Simulation summary

CaY4In5 (space group P4/mmm, no. 123) was studied in r²SCAN, where its absorption of a small sphere in water (400 to 700 nm) equals 15 μm²/μm³ and its absorption of a small sphere in water (700 to 1350 nm) equals 4.2 μm²/μm³.